Computed values

Task: estimate the PBEsol, with HSE06's band energies result for Na1 O6 Rb1 Ta2 [P4/mmm].
Answer: hole weighted mobility μ_w (mobility × DOS mass^(3/2)) 110 cm²/Vs and μ_p in the basal plane of a uniaxial (tetragonal, trigonal or hexagonal) crystal 5 cm²/Vs